We ran r2SCAN+rVV10 on PbPtS3 (lead platinum sulfide) in Pnma (temperature: 300) and found that its c-axis lattice thermal conductivity at 300 K from the Boltzmann transport equation with r2SCAN is 1.25 W m⁻¹ K⁻¹.